orthorhombic chromium phosphide (CrP₂) in Cmc2₁ by DFT-r2SCAN -> formation enthalpy -0.33 eV/atom
monoclinic Na₂Cu(CO₃)(SO₄) in P2₁/m by r²SCAN+U -> Cu NQCC (absolute value) 90.7 MHz, Cu NQR frequency ν_NQR (highest line) 45.6 MHz, carbon electric field gradient (V_zz) 3.06 ×10²¹ V/m², (V_xx − V_yy)/V_zz at the C site 0.34, sulfur electric field gradient (V_zz) -2.29 ×10²¹ V/m², (V_xx − V_yy)/V_zz at the S site 0.84